Calculations on Na2In2GeSe6 (space group #9) (cell and ions relaxed in r2SCAN+rVV10) with CAM-B3LYP yield a theoretical band gap of 5.01 eV. In the lab, Na2In2GeSe6 (Cc) shows a band gap of 2.47 eV (monoclinic).